Computed values

Calculations on PbCuScSeS2 (Cmcm) with r2SCAN yield a m_e* of 0.62 m_e.

Calculations on MnPaP2N6 (C2/c) with r2SCAN yield a m_e* of 3.90 m_e.

With r²SCAN+D3(BJ), we obtain for Ge3S5Se (Cm) (remark: doubtful) a m_e* of 0.35 m_e.

With r2SCAN, we obtain for Li4SnSb2 (R-3m) a m_e* of 0.24 m_e.

With r²SCAN+rVV10, we obtain for RbKHgBr4 (P2_1/m) a m_e* of 0.55 m_e.

With HSE06+D3, we obtain for PbH3Br (Cmc2_1) (at a pressure of 5 GPa) a m_e* of 0.28 m_e.

With r²SCAN+U+rVV10, we obtain for V2OF7 (Cm) a m_e* of 10.00 m_e.

Calculations on LaAcInN3 (P21/m) with r2SCAN yield a m_e* of 0.96 m_e.

With r²SCAN+rVV10, we obtain for K2LiCaBr5 (Cmc2_1) a m_e* of 0.91 m_e.

With r2SCAN, we obtain for Cs2CuF6 (I4/mmm) a m_e* of 7.90 m_e.

Calculations on BaP4Te2 (Pnma) with r²SCAN+rVV10 yield a m_e* of 0.59 m_e.

Calculations on Ra2CrNbO6 (Fm-3m) with r²SCAN+U yield a m_e* of 0.76 m_e.

With r2SCAN, we obtain for Rb5TlF6 (C2/m) a m_e* of 1.30 m_e.

Calculations on Cu3(PO4)F3 (R3) with r2SCAN yield a m_e* of 5.80 m_e.

Calculations on P2Te2S9 (Cc) with r²SCAN+rVV10 yield a m_e* of 2.60 m_e.

With PBEsol, we obtain for Ba2Na2SeSF2 (Imma) a m_e* of 0.34 m_e.

Calculations on Au2ZnGeS4 (Pmn2_1) with LDA yield a m_e* of 0.37 m_e.

With r2SCAN, we obtain for K3NdSm2O6 (C2/m) a m_e* of 0.70 m_e.

With r2SCAN, we obtain for K3DyY2O6 (C2/m) a m_e* of 0.69 m_e.

Calculations on CH5N5O (Fdd2) with r²SCAN+rVV10 yield a m_e* of 7.10 m_e.

Calculations on C6H5N3O4 (P-1) with r²SCAN+rVV10 yield a m_e* of 13.00 m_e.

With r2SCAN, we obtain for La2CrN4 (Pnma) a m_e* of 1.40 m_e.

With PBEsol, we obtain for Al8P2As4BiSb (I-42m) a m_e* of 0.29 m_e.

With r²SCAN+rVV10, we obtain for K2MgNp2Se6 (C2/m) a m_e* of 25.00 m_e.

Calculations on LiCuIn2Se4 (I-4) with r²SCAN+rVV10 yield a m_e* of 0.14 m_e.

With PBEsol, we obtain for Rb2NaTa3O9 (P-3m1) (constrained to the K2NaTa3O9 lattice) a m_e* of 0.38 m_e.

With r2SCAN, we obtain for Rb2SeO3 (P321) a m_e* of 1.70 m_e.

With r²SCAN+rVV10, we obtain for C11H14Ag2I3NS2 (P-1) a m_e* of 9.30 m_e.

Calculations on CsLiTlBi (R3m) with HSE12 yield a m_e* of 0.26 m_e.

With r²SCAN+rVV10, we obtain for C11H8N3NiS4 (P-1) a m_e* of 22.00 m_e.

With MS1, we obtain for Ba4GeS5 (I4) (remark: doubtful: the cell isn't fully relaxed) a m_e* of 0.51 m_e.

With r²SCAN+U, we obtain for TiVMoO6 (P42nm) a m_e* of 2.70 m_e.